{"formula": "TiAuGa2", "sg": "P4/mmm, No. 123", "xc": "DFT-r2SCAN", "n(Ga 4p) per atom summed over filled states": 2.3, "centroid of the occupied Ga 4p PDOS (E_F = 0) [eV]": -4.02}